{"formula": "MnCr", "sg": "P4/mmm", "xc": "r²SCAN", "enthalpy of formation [eV atom⁻¹]": 0.01}
{"formula": "Zr2PbBaO6", "sg": "Amm2", "case": "neutral oxygen-site vacancy (6-fold site), 30-atom supercell", "xc": "HSE06@PBE", "remark": "doubtful", "calculated HOMO-LUMO gap [eV]": 0.313}